Calculated properties

monoclinic strontium mononitride (SrN) (space group C2/m)
functional: r²SCAN
shear elastic modulus: 29 GPa
Young's modulus: 74 GPa

triclinic C16H12O9 (space group P-1)
functional: r2SCAN+rVV10
energy above the ground-state hull: 159 meV per atom
E_coh per atom: 5.31 eV atom⁻¹
theoretical density: 1.60 g/cm3

monoclinic Al2O3(100) deposited on defect chalcopyrite ZnAl2Se4(100)
functional: r2SCAN+rVV10 with HSE06 band edges
barrier height for holes going from the film to the substrate: -0.63 eV
barrier height for electrons going from the substrate to the film: 2.77 eV

orthorhombic Ga3AlAs2Sb2 (space group Pmm2)
functional: LDA
θD^el: 304.4 K

Fm-3m Ag(110) on C2/c YNbO4(010)
functional: r2SCAN+rVV10 with HSE06 band edges
remark: this method failed a lab check: a barrier's change between two metals on one substrate
electron Schottky barrier: 0.644 eV
hole Schottky barrier: 4.54 eV

RaCoO2Cl (space group Cmcm)
functional: r2SCAN+U
theoretical density: 5.29 g/cm3
formation energy with SOC: -2.070 eV atom⁻¹

orthorhombic AgAsS (space group Pnma)
functional: HSE06 + SOC
Seebeck tensor component Saa at 600 K without doping: 143 μV K⁻¹
Seebeck tensor component Saa at 900 K without doping: 230 μV K⁻¹
thermopower S (undoped, b direction, 600 K): -184 μV K⁻¹
thermopower S (undoped, b direction, 900 K): -210 μV K⁻¹

monoclinic intermetallic Ca2Pd2Cu (space group C2/c)
functional: r²SCAN
imaginary part of the interband dielectric function at 0.5 eV: 57
imaginary part of the interband dielectric function at 0.75 eV: 39
imaginary part of the interband dielectric function at 1 eV: 24
imaginary part of the interband dielectric function at 1.25 eV: 18
imaginary part of the interband dielectric function at 1.5 eV: 16
imaginary part of the interband dielectric function at 2 eV: 12

HgCdO2 (space group R-3m)
functional: r2SCAN + SOC
remark: The undoped crystal's own electrons and holes change the coefficient by 10 μV/K or more up to 10¹⁹ per cm³ at 900 K, and the second set's often at heavier doping and lower temperature too. Those values hang on the gap, and on giving electrons and holes the same relaxation time. r2SCAN usually makes a gap too narrow. HSE06 gives these bands a gap of 1.96 eV
undoped electrical conductivity over relaxation time along the a axis at 600 K: 0.00097 ×10¹⁸ per Ω m s
undoped electrical conductivity over relaxation time along the a axis at 900 K: 0.037 ×10¹⁸ per Ω m s
intrinsic c-axis conductivity per unit relaxation time (σc/τ) at T = 600 K: 0.0017 ×10¹⁸ per Ω m s
intrinsic c-axis conductivity per unit relaxation time (σc/τ) at T = 900 K: 0.065 ×10¹⁸ per Ω m s

tetragonal gallium aluminum phosphide (Ga2AlP3) (space group I-4m2), external pressure of 3 GPa
functional: r²SCAN
wavenumber of the lowest-lying optical phonon at the Brillouin zone centre (negative if imaginary): 103.7 1/cm
isotropic average of the lattice thermal conductivity tensor at 300 K: 55.91 W/m-K
κL (⊥ c, 300 K): 59.79 W/m-K
average lattice thermal conductivity of the isotopically pure crystal at 300 K: 57.68 W/m-K

Na3LaMn3O3(AsO4)3 (space group P63/m)
functional: r2SCAN+U
As–O nearest-neighbor distance: 1.66 Å
Mn–O nearest-neighbor distance: 1.89 Å
Na–O nearest-neighbor distance: 2.29 Å
La–O nearest-neighbor distance: 2.53 Å

orthorhombic barium calcium zinc arsenide (BaCaZnAs2) (space group Cmc21), temperature: 300 K
functional: r2SCAN+rVV10
median free path ℓ of the phonons that carry heat: 28 nm
median group velocity vg of the heat carriers: 2.1 km s⁻¹
median heat-carrier lifetime: 11 ps

monoclinic copper difluoride (CuF2) (space group C2/m)
functional: r²SCAN
computed direct band gap: 0.80 eV

monoclinic potassium strontium protactinium oxide (K3Sr2PaO6) (space group C2/m)
functional: r2SCAN shifted to the HSE06 gap
RI (λ = 589 nm, ⊥ ab plane): 1.75
index of refraction along b at a wavelength of 589 nm: 1.79
refractive index at 589 nm for light polarized along a: 1.80

hexagonal intermetallic MgCu2(20-23) (space group P63/mmc)
functional: r²SCAN
surface formation energy: 1.44 J m-2

TiTa4Nb (space group P-3m1)
functional: r²SCAN
cell volume per atom: 17.9 Å3/atom